At the BLYP level, ordered Ba₀.₂₅Ca₀.₇₅S (space group Cmmm, orthorhombic) shows an elastic Debye temperature θD of 362.5 K.

At the PBEsol level, Ba₄O₃F₂ (space group C2/m, monoclinic) shows an elastic Debye temperature θD of 230.4 K.